{"formula": "Ti₈Sn₁₅TeO₄₈", "sg": "Cm, no. 8", "xc": "hybrid DFT (HSE06)", "unit-cell volume [Å³]": 1662, "number of atoms in the cell": 144}
{"formula": "La₄BiTe₃", "sg": "R3̄m, no. 166", "xc": "r2SCAN+rVV10", "unit-cell volume (hexagonal axes, Z = 3) [Å³]": 825.1}
{"formula": "YInS₃", "sg": "Pnma, no. 62", "xc": "hybrid DFT (HSE06)", "unit-cell volume (Z = 4) [Å³]": 440.2}
{"formula": "rock-salt YS", "sg": "Fm-3m", "xc": "rVV10", "unit-cell volume (Z = 4) [Å³]": 172.9}
{"formula": "Au7Ag2", "sg": "P-31m", "xc": "EAM (force field)", "unit-cell volume [Å³]": 151.7, "number of formula units Z": 1}
{"formula": "ThRhAl", "sg": "P6̄2m, no. 189", "xc": "DFT (r2SCAN)", "unit-cell volume [Å³]": 184.9, "number of formula units Z": 3, "volume per atom [Å³]": 20.54}
{"formula": "MgZn₂S₃", "sg": "Cmc2₁, no. 36", "xc": "HSE06+D3", "unit-cell volume (24 atoms) [Å³]": 482.2}
{"formula": "Hg2IrF8", "sg": "C2/m", "xc": "DFT (r2SCAN)", "unit-cell volume [Å³]": 310.9, "number of atoms in the cell": 22}
{"formula": "Ga2Te3", "sg": "Cc", "xc": "DFT (LDA)", "unit-cell volume [Å³]": 591.7, "number of formula units Z": 4}
{"formula": "Sn₂ScTaO₆", "sg": "P4/mmm, no. 123", "xc": "MACE-MPA-0 (machine-learned potential)", "unit-cell volume [Å³]": 137.6, "number of formula units Z": 1}
{"formula": "Zr₃CuAl₃Sn₂", "sg": "P6̄2m, no. 189", "xc": "DFT (r2SCAN)", "unit-cell volume (9 atoms) [Å³]": 171.1}
{"formula": "Cs₁₀Cu₉Br₆Cl₁₄", "sg": "P1̄, no. 2", "xc": "DFT (r2SCAN)", "unit-cell volume (39 atoms) [Å³]": 1385}
{"formula": "Sr₂GeS₄", "sg": "P2₁/m, no. 11", "xc": "hybrid DFT (HSE06)", "unit-cell volume [Å³]": 356.3, "number of atoms in the cell": 14}
{"formula": "WGe", "sg": "P4/nmm, no. 129", "xc": "DFT (r2SCAN)", "unit-cell volume [Å³]": 60.92, "number of atoms in the cell": 4}
{"formula": "HfZrGeTiO8", "sg": "I-4", "xc": "RPBE", "unit-cell volume [Å³]": 265.8, "number of formula units Z": 2}
{"formula": "PdIn", "sg": "P6/mmm, no. 191", "xc": "DFT (r2SCAN)", "unit-cell volume (Z = 3) [Å³]": 121.9, "volume per atom [Å³]": 20.31}